Simulation summary

SevenNet-l3i5+D3(BJ) (machine-learned potential) run on In5N2P2Sb (#160) finished: conventional cell volume (hexagonal axes, 30 atoms) = 673.8 Å³